Simulation summary

Cr3Si-type V3Ni; MS-B86bl; DOS within ~0.4 eV of EF: 1.296 states/eV per atom
Zr3NbSi4C8 [Pm]; OFR2; DOS within ~0.4 eV of EF: 0.226 states/eV per atom